DFT results

V4Pd in Fmmm, at 12 GPa; PBEsol; θD from the mean sound velocity: 388.0 K
NiPt2S4 in Fd-3m, no. 227; r2SCAN; compression modulus: 133 GPa
SrNi6In6 in Immm, no. 71; r2SCAN; formation energy per atom: -0.18 eV atom⁻¹
Ti2Ni2Sn in P42/mnm, no. 136; r2SCAN; modulus of rigidity: 79.6 GPa; Young's modulus: 205 GPa; Poisson's ratio (μ): 0.28; density: 7.51 g/cm³; inverse volume compressibility: 158 GPa; AU: 0.00
cubic Ag2O in Pn-3m, no. 224; HSE06; ion-clamped dielectric constant: 5.44; index of refraction: 2.33; n_max − n_min: 0.000; reflectivity below the band gap: 0.160; optical polarizability: 7.67 Å³ per formula unit [experiment: refractive index = 2.7]
BaSi(PO4)2 in C2/m, no. 12, barium monovacancy (VBa); r2SCAN with HSE06 band edges; zero-phonon line energy E_ZPL for capture of an electron by the defect with charge -1: 5.52 eV; structural relaxation energy after a defect of charge -1 captures an electron: 1.38 eV; mean phonon energy of the q → q − 1 electron-capture transition with q = -1: 88 meV; HR factor S, lower limit (e⁻ capture, charge state -1): 15.8; classical electron capture barrier ΔEb (initial charge -1): 3.08 eV; free-to-bound emission peak (radiative electron capture, initial q = -1): 4.13 eV
BiInSb2Se6 in Cm, no. 8; rVV10 (remark: doubtful); harmonic mean of the directional hole effective masses: 0.252 m_0
Ag2SbSeS2 in Cmc21, no. 36; r2SCAN+rVV10; atomic volume: 25.3 A^3/atom
C16H4F6P2Se2 in P-1, no. 2; HSE06+D3(BJ); effective mass of electrons: 3.38 m_0
Ca2NH in Fd-3m, electrons; HSE06 with spin–orbit coupling; thermoelectric power at 300 K and a carrier density of 1e+18 cm⁻³: -528 uV/K; thermoelectric power at 300 K and a carrier density of 1e+19 cm⁻³: -332 uV/K; thermoelectric power at 300 K and a carrier density of 1e+20 cm⁻³: -150 uV/K; thermoelectric power at 300 K and a carrier density of 1e+21 cm⁻³: -48 uV/K
MoO2(10-1) (P21/c) on LaAlO3(0001) (R-3c); r2SCAN+rVV10 with HSE06 band edges (remark: this method failed a lab check: a barrier's change between two metals on one substrate); ΦBn: 2.45 eV; ΦBp: 2.80 eV
KBN2H6 in P21; r2SCAN+rVV10; effective mass of electrons: 1.30 m_0